Simulation summary

* tungsten mononitride (0001) (P-6m2) deposited on bismuth tantalate (010) (Pnna): r2SCAN+rVV10 with HSE06 band edges (remark: this method failed a lab check: a barrier's change between two metals on one substrate) electron injection barrier 1.96 eV, hole injection barrier 2.25 eV
* tetragonal Sr₂Cd₂SiGe in P4mm, tetragonal, on the lattice of Sr2Mg2SiGe: r2SCAN near-Fermi-level density of states (DOS, window half-width ≈ 0.2 eV) 0.183 states/eV per atom, unscreened plasma frequency along c 0.446 eV
* tetragonal ZrNbSb in I4/mmm, tetragonal, +1% biaxial strain in the (100) plane: r2SCAN min. optical phonon freq. at Γ (imag. as negative) 85.31 cm^-1
* rhombohedral LiSrSeCl in R-3m, rhombohedral: r2SCAN+rVV10 distance between the nearest lithium and selenium atoms 2.56 Å, distance between the nearest strontium and chlorine atoms 2.87 Å
* orthorhombic Bi₂SbAs₃ in Pmmn, orthorhombic: r2SCAN+rVV10 electronic density of states at the Fermi level N(EF) 0.13 per eV per atom
* orthorhombic LaScS₃ in Pnma, orthorhombic: r2SCAN r²SCAN energy gap without spin-orbit interaction 0.54 eV
* IF in Cmcm: rVV10 ω_max(Γ) of the simulation cell 413.9 cm^-1
* SrCa4Mg in P4/mmm, (101) surface, 11.6 Å film: MGGAC calculated band gap 0.00 eV
* orthorhombic PbHgMnO₄ in Imma, orthorhombic: HSE06 size of the largest magnetic moment inside any manganese atomic sphere 4.08 Bohr magnetons
* monoclinic Tl₂PbZrSe₄ in C2/c, monoclinic, free holes: r2SCAN+SOC (remark: The undoped crystal's own electrons and holes change the coefficient by 10 μV/K or more up to 10¹⁸ per cm³ at 900 K, and the second set's often at heavier doping and lower temperature too. Those values hang on the gap, and on giving electrons and holes the same relaxation time. r2SCAN usually makes a gap too narrow. HSE06 gives these bands a gap of 0.82 eV) Seebeck coefficient at 600 K and a carrier concentration of 1e+18 cm⁻³ 439 μV/K, Seebeck coefficient at 600 K and a carrier concentration of 1e+19 cm⁻³ 248 μV/K, Seebeck coefficient at 600 K and a carrier concentration of 1e+20 cm⁻³ 95 μV/K
* monoclinic IrAs₂ in P2/c, monoclinic: r2SCAN magnetization M 0.00 μB/atom
* triclinic Ca₂MgMn₂O₈·2H₂O in P-1, triclinic: r2SCAN+U calculated Eg (direct) 2.33 eV
* monoclinic CaNbO₂N in P2₁/c, monoclinic: r2SCAN average volume per atom 12.2 Å3/atom
* huntite-type LaFe₃(BO₃)₄: r2SCAN+U energy above the ground-state hull 15 meV atom⁻¹, density 4.36 g/cm³
* monoclinic ZrMoO₅ in C2/c, monoclinic, free holes: r2SCAN+SOC Seebeck coefficient at 600 K and a carrier concentration of 1e+18 cm⁻³ 726 μV/K, Seebeck coefficient at 600 K and a carrier concentration of 1e+19 cm⁻³ 527 μV/K, Seebeck coefficient at 600 K and a carrier concentration of 1e+20 cm⁻³ 328 μV/K, Seebeck coefficient at 600 K and a carrier concentration of 1e+21 cm⁻³ 118 μV/K
* cubic HfTi₃CN₃ in Pm-3m, cubic: r2SCAN elastic constant C11 595 GPa, elastic constant C12 126 GPa, elastic constant C44 179 GPa